Simulation summary

With HSE06 + spin-orbit coupling, we obtain for conduction electrons in elpasolite-type (NH4)2NaAlF6 an absolute Seebeck coefficient S(T = 600 K) at doping level N = 1e+18 cm⁻³ of -502 uV/K, an absolute Seebeck coefficient S(T = 600 K) at doping level N = 1e+19 cm⁻³ of -306 uV/K and an absolute Seebeck coefficient S(T = 600 K) at doping level N = 1e+20 cm⁻³ of -130 uV/K.

With r2SCAN with HSE06's shift, we obtain for amorphous 58ZrO2–42SiO2 (mol%) (remark: a learned potential made the glass) a calculated Tauc band gap of 5.402 eV and a n (λ = 633 nm) of 1.898.